formula & symmetry & system & theory & remark & result & observed \\
\hline
GdAl$_{0.5}$Ga$_{0.5}$O$_{3}$ & Pnma & randomly mixed alloy & HSE06 & - & theoretical VBM–CBM gap 6.64 eV & - \\
SrSeO$_{4}$ & P2$_{1}$/c & interstitial Sr (Sr$_{\mathrm{i}}$) & r2SCAN with HSE06 band edges & further charges may be stable & zero-phonon line (ZPL) for hole capture at q = 0 3.04 eV; lattice relaxation energy for hole capture by the 0 charge state 1.74 eV; ⟨ħω⟩ (h⁺ capture, initial q = 0) 24 meV; lower bound on the Huang–Rhys factor S for hole capture in charge state 0 72.5; classical energy barrier for hole capture by multiphonon emission at charge 0 0.24 eV; luminescence peak if a centre of charge 0 captures a hole radiatively 1.30 eV & - \\
Mg$_{2}$RuH$_{6}$ & Fm$\bar{3}$m & - & B1WC & - & theoretical minimum direct band gap 4.405 eV & - \\
La$_{2}$Co$_{3}$ZnGe$_{4}$ & P$\bar{4}$m2 & - & r2SCAN & - & largest sphere-integrated spin magnetic moment 1.81 μ_B & - \\
In$_{4}$PSb$_{3}$ & R3m & -2.25% uniaxial deformation along [0001] & PBEsol & - & V/N 31.9 Å^3/atom & - \\
C$_{18}$H$_{14}$N$_{8}$ & P$\bar{1}$ & - & r2SCAN+rVV10 & - & E$_{hull}$ 291 meV atom⁻¹; crystal binding energy relative to isolated atoms 5.14 eV per atom; volumetric mass density 1.47 g/cm^3 & - \\
a-Zr$_{50}$N$_{35}$Ta$_{10}$Si$_{5}$ & - & - & r2SCAN & a learned potential made the glass & Kubo–Greenwood ρ$_{dc}$ at 300 K 280 micro-ohm cm & - \\
corundum-type Ga$_{2}$O$_{3}$ & - & - & r2SCAN & - & E$_{hull}$ 18 meV atom⁻¹; crystal binding energy relative to isolated atoms 4.91 eV per atom; volumetric mass density 6.46 g/cm^3 & density 6.44 g/cm³ (corundum, calculated from unit cell); Ga2O3 (C2/m): cohesive energy 4.94 eV per atom (heats of formation) \\
BiCuO$_{2}$ & C2/m & - & r2SCAN & has imaginary modes & phonon ω$_{min}$ (imaginary modes negative) -28 1/cm; largest phonon frequency in the Brillouin zone 709 1/cm; frequency of the uppermost LO branch as q → 0 705 1/cm & - \\
Sr2SmSbO6 & P21/c & Si on Sb's site & r2SCAN with HSE06 band edges & further charges may be stable & luminescence band width at 300 K for capture of an electron by the defect with charge 0 0.72 eV & - \\
Cu2Ga2S3Te & C2 & Zn substituting for Ga, 1 in 8 & HSE06 & doubtful: it includes the strain energy of another functional's geometry & substitution energy E$_{sub}$ 0.75 eV & - \\
Hg$_{2}$P$_{2}$O$_{7}$·2H$_{2}$O & P$\bar{1}$ & substitutional Li impurity at the Hg site (Li$_{\mathrm{Hg}}$), crystallographic site 2i, (x, y, z) = (0.19, 0.23, 0.02) & r2SCAN with HSE06 band edges & further charges may be stable & unpaired electron count at charge 0 1; unpaired electron count at charge -1 0.00 & - \\
GaAl$_{4}$N$_{5}$ & Imm2 & +1% uniaxial deformation along [100] & SCAN & - & theoretical minimum direct band gap 3.785 eV & - \\
SrCaMgAsSb & Cmc2$_{1}$ & - & r2SCAN & - & E$_{form}$ -1.20 eV per atom & - \\
LiIrTe$_{2}$ & P$\bar{3}$m1 & - & BLYP & - & frequency of the lowest Γ-point optical mode (negative values denote imaginary frequencies) 127.7 1/cm & - \\
Sr$_{2}$Pd$_{4}$InGa$_{3}$ & P$\bar{4}$m2 & - & r2SCAN & - & interband imaginary permittivity ε″ at 3 eV 5.4; interband imaginary permittivity ε″ at 5 eV 4.7 & - \\